Simulation summary

compound & symmetry & functional & result \\
\hline
PtAuTe$_4$ & P$\bar{3}$m1, No. 164 & r2SCAN+D4 & unit cell volume (Z = 2) 305.3 Å³; volume per atom 25.44 Å³ \\
Y$_2$Ag$_3$BiS$_6$ & C2/m, No. 12 & r²SCAN & unit cell volume 521.5 Å³; number of atoms in the cell 24 \\
YScIn2N4 & R-3m & MACE-MPA-0 (machine-learned potential) & unit cell volume (hexagonal axes) 313.5 Å³; number of atoms in the cell 24; volume per atom 13.06 Å³ \\
Y$_2$AgCd & P4/mmm, No. 123 & BLYP & unit cell volume 103.5 Å³; number of atoms in the cell 4; volume per atom 25.88 Å³ \\
β-GaSe & P63/mmc & vdW-DF-C09 & unit cell volume (Z = 4) 195.4 Å³; volume per atom 24.43 Å³ \\
ZrTaCN & P4/mmm, No. 123 & PET-OMAD-S (machine-learned potential) & unit cell volume (4 atoms) 45.45 Å³ \\
Heusler Ni2NbGa & Fm-3m & RPBE & unit cell volume (Z = 4) 219.7 Å³ \\
RuTi2 & I4/mmm & PET-OMAD-S (machine-learned potential) & unit cell volume 88.53 Å³; number of atoms in the cell 6; volume per atom 14.76 Å³ \\
Pd$_2$AlPb & P2$_1$/c, No. 14 & PBEsol & unit cell volume (Z = 4) 287.4 Å³ \\
BaMg$_6$Ag$_4$ & P$\bar{6}$m2, No. 187 & PBEsol & unit cell volume (11 atoms) 244.2 Å³ \\
AgCdVO$_4$ & Pnma, No. 62 & SevenNet-0 (machine-learned potential) & unit cell volume 394.0 Å³; number of formula units Z 4 \\
BaCa$_2$PtAu$_3$ & Imm2, No. 44 & r²SCAN & unit cell volume (14 atoms) 362.2 Å³ \\